Calculated properties

[MS-PBEl] Zr2PdAu (space group P4/mmm): cell volume (4 atoms) = 75.01 Å³, volume per atom = 18.75 Å³
[r2SCAN meta-GGA] orthorhombic La4Pd3Ga (space group Pmm2, #25): cell volume = 210.2 Å³, number of formula units Z = 1, volume per atom = 26.28 Å³
[r2SCAN meta-GGA] SrMg2Zn6 (space group Immm): cell volume (Z = 2) = 365.8 Å³, volume per atom = 20.32 Å³
[vdW-DF-C09] cubic Cd2Si (space group Fm-3m, #225): cell volume (Z = 4) = 261.6 Å³
[r2SCAN meta-GGA] monoclinic ZnAu2O4 (space group P2_1/c, #14): cell volume (14 atoms) = 172.2 Å³, volume per atom = 12.30 Å³
[r²SCAN+rVV10] orthorhombic NbNiTe2 (space group Pmna, #53): cell volume = 364.2 Å³, number of atoms in the cell = 16
[r2SCAN meta-GGA] orthorhombic LiZr2N3 (space group Immm, #71): cell volume (12 atoms) = 140.5 Å³
[r2SCAN meta-GGA] trigonal Ra4Mg4SbP3H4 (space group P3m1, #156): cell volume = 384.1 Å³, number of atoms in the cell = 16, volume per atom = 24.01 Å³
[r2SCAN meta-GGA] monoclinic LaCu3Si2 (space group C2/m, #12): cell volume (24 atoms) = 392.4 Å³
[PBEsol, at 300 K with vibrations, on the crystal relaxed again in that] marcasite-type FeSe2: cell volume (6 atoms) = 96.18 Å³
[r²SCAN+U] trigonal CoMnIO6 (space group P-31c, #163): cell volume = 198.2 Å³, number of atoms in the cell = 18
[DFT (PBEsol)] rhombohedral YInN2 (space group R-3m, #166): cell volume (hexagonal axes) = 160.5 Å³, number of formula units Z = 3, volume per atom = 13.38 Å³
[SevenNet-0 (machine-learned potential)] orthorhombic Cu4MnHgGe2Te8 (space group Amm2, #38): cell volume = 925.3 Å³, number of formula units Z = 2, volume per atom = 28.91 Å³
[GFN1-xTB (tight binding)] fcc Ti: cell volume (4 atoms) = 73.19 Å³
[B3LYP] inyoite (CaB3O3(OH)5·4H2O): cell volume (Z = 4) = 1030 Å³
[DFT (PBE)] hexagonal NaLiS2 (space group P-6m2, #187): cell volume = 316.4 Å³, number of atoms in the cell = 16
[DFT-LDA] SiO2 (space group I41/amd): cell volume (Z = 4) = 101.2 Å³, volume per atom = 8.430 Å³
[r²SCAN+rVV10] orthorhombic Rb4ClF3 (space group Cmmm, #65): cell volume = 400.6 Å³, number of atoms in the cell = 16
[r2SCAN meta-GGA] orthorhombic CePtGa4 (space group Cmcm, #63): cell volume (Z = 4) = 452.6 Å³, volume per atom = 18.86 Å³
[Stillinger-Weber (force field)] orthorhombic CdZnS2 (space group Ima2, #46): cell volume = 709.6 Å³, number of formula units Z = 8
[DFT (PBE)] cubic LaB6 (space group Pm-3m, #221): cell volume (7 atoms) = 72.16 Å³, volume per atom = 10.31 Å³
[HSE06+D3] In3GaTe2Se2 (space group Pm): cell volume = 515.3 Å³, number of formula units Z = 2
[rVV10] ScInSb2Te6 (space group R3m): cell volume (hexagonal axes, 30 atoms) = 988.6 Å³, volume per atom = 32.95 Å³
[r2SCAN meta-GGA] hexagonal MgAgAu6 (space group P-6m2, #187): cell volume (Z = 1) = 139.2 Å³
[r2SCAN meta-GGA] Nd2HfS5 (space group Pnma): cell volume (Z = 4) = 685.8 Å³
[DFT (PBEsol)] Sr2PbSnO6 (space group P4/mmm): cell volume (10 atoms) = 142.9 Å³
[PET-MAD-S 1.6 (machine-learned potential)] cubic Mg6SnSiNF (space group F-43m, #216): cell volume = 649.3 Å³, number of formula units Z = 4
[r2SCAN meta-GGA] monoclinic FeNi8Pt2 (space group C2/m, #12): cell volume = 255.9 Å³, number of formula units Z = 2
[optB88-vdW] orthorhombic Fr4AuBr3 (space group Cmmm, #65): cell volume (Z = 2) = 795.7 Å³, volume per atom = 49.73 Å³
[r²SCAN+U] monoclinic Ti2Si2O7 (space group C2/m, #12): cell volume (22 atoms) = 243.3 Å³
[DFT (PBEsol)] B2 RuTa (space group Pm-3m): cell volume = 30.98 Å³, number of atoms in the cell = 2
[r²SCAN+rVV10] rhombohedral Pt8Cu3Ag5 (space group R-3m, #166): cell volume (hexagonal axes, 48 atoms) = 716.2 Å³